Computed values

| crystal | space group | theory | result |
|---|---|---|---|
| AuPd2Mn | Fm-3m | r2SCAN | cell volume 251.5 Å³; number of formula units Z 4 |
| Ti2CoNdPbSrO9 | P3c1 | r2SCAN+rVV10 | cell volume 341.7 Å³; number of atoms in the cell 30 |
| Ga2Zn2Pt2Ag | R-3m | PBEsol | unit-cell volume (hexagonal axes) 328.2 Å³; number of atoms in the cell 21 |
| yttrium(III) sulfide | P-4m2 | r2SCAN | cell volume V 112.0 Å³; number of atoms in the cell 5; volume per atom 22.41 Å³ |
| K2AuCoO4 | Pm | r2SCANh | cell volume (Z = 1) 145.0 Å³ |
| CrMnHfO6 | P312 | PBEsol | unit-cell volume (9 atoms) 91.63 Å³ |
| TlNaFr2I6 | Fm-3m | r2SCAN+rVV10 | cell volume V 1769 Å³; number of atoms in the cell 40; volume per atom 44.22 Å³ |
| GeS2 | I-42d | HSE06 | volume of the unit cell (Z = 4) 295.0 Å³; volume per atom 24.58 Å³ |
| Y5LaAs6 | C2/m | PBEsol | conventional cell volume 589.6 Å³; number of formula units Z 2 |
| In3B2SbAs4 | Imm2 | MACE-MPA-0 (machine-learned potential) | unit-cell volume 472.4 Å³; number of atoms in the cell 20 |
| Sn4Ni8ScTm3 | Pmm2 | r2SCAN | volume of the unit cell (Z = 1) 266.2 Å³ |
| Rh3Zr2Si | R-3m | r2SCAN | volume of the unit cell (hexagonal axes) 285.9 Å³; number of atoms in the cell 18 |